Computed values

PbPd₆Sn [Fm3̄m], periodic 1/1 multilayer by LDA (remark: doubtful: the k-mesh, or the interpolation on it, may be too coarse) → near-Fermi-level density of states (DOS, window half-width ≈ 0.4 eV) 0.452 states/eV per atom
Ba₂Ge₃Mg₆ [P31m], V(Ba) (q = 0), supercell size: 33 atoms by optB86b-vdW → near-Fermi-level density of states (DOS, window half-width ≈ 0.4 eV) 0.387 states/eV per atom